Simulation summary

r²SCAN+rVV10 run on Ta4BTe4 in Pbam finished: cell volume per atom = 24.8 Å³ per atom
WC run on HgSnTe₄Tl₂(100) surface in I4̄2m, tetragonal, 8.4 Å film finished: surface ionization potential (IP) = 5.32 eV
DFT-r2SCAN run on Nb2Ni2Pt in P4/mbm finished: CIE L* = 79, a* (CIELAB colour) = -2, CIELAB yellow-blue coordinate b* = -4, CIELAB chroma C* = 5
HISS run on CuSiZn₄ in P4/mmm, tetragonal finished: electronic density of states near the Fermi level (within about 0.2 eV) = 0.221 states/eV per atom
DFT-r2SCAN run on In₂Mg₃Sr₂ in C2/m, monoclinic finished: Fermi-level DOS projected onto Sr 4d orbitals (per eV per Sr atom) = 0.68, Fermi-level DOS projected onto In 5s orbitals (per eV per In atom) = 0.045, Fermi-level DOS projected onto In 5p orbitals (per eV per In atom) = 0.62
DFT-r2SCAN run on BaBiGaO₄ in P2₁/m, monoclinic finished: barium 5p occupation number per atom = 5.9, DOS-weighted average of E − E_VBM over occupied Ba 5p states = -10.57 eV, bismuth 6s occupation number per atom = 1.6, DOS-weighted average of E − E_VBM over occupied Bi 6s states = -8.19 eV, bismuth 6p occupation number per atom = 1.5, DOS-weighted average of E − E_VBM over occupied Bi 6p states = -2.96 eV
DFT-r2SCAN run on La12Fe6Bi in Im-3 finished: lanthanum electric field gradient (V_zz) = -11.0 ×10²¹ V/m², La quadrupolar asymmetry parameter η_Q = 0.16, La quadrupolar coupling constant C_Q (absolute value) = 54.8 MHz, position of the highest-frequency peak in the lanthanum NQR spectrum = 11.7 MHz, iron electric field gradient (V_zz) = -4.63 ×10²¹ V/m², Fe quadrupolar asymmetry parameter η_Q = 0.83
DFT-r2SCAN run on Al₄BaGa₂ in Cmmm, orthorhombic finished: CIE L* = 86, a* (CIELAB colour) = -1, CIELAB yellow-blue coordinate b* = -2, CIELAB chroma C* = 2
r²SCAN shifted to the HSE06 gap run on KS2O3 in Cc finished: refractive index for 589 nm light polarised at an angle of 28° to the a-axis = 1.71, n_b(589 nm) = 1.73, n (λ = 589 nm, E at 16° to c) = 1.77; vs observed: refractive index 1.5896 (at 589 nm, least principal value, 298 K)
r²SCAN+rVV10 run on CsGdHgS₃ in Cmcm, orthorhombic finished: conduction-band effective mass along c = 0.33 m_0, electron effective mass m_e* along the a direction = 0.34 m_0, effective electron mass in the b direction = 0.62 m_0
PBEsol+SOC run on Co₄Fe₃Ge in P4/mmm, tetragonal finished: electronic density of states near the Fermi level (within about 0.2 eV) = 0.776 states/eV per atom, largest atomic spin magnetic moment = 2.809 μB, magnitude of the largest atomic orbital magnetic moment = 0.073 μB
DFT-r2SCAN run on Nd₃Rh₃Si in Cmcm, orthorhombic finished: density ρ = 8.46 g/cm³, decomposition energy (negative if stable) = 40 meV per atom, DOS(E_F) = 0.62 per eV per atom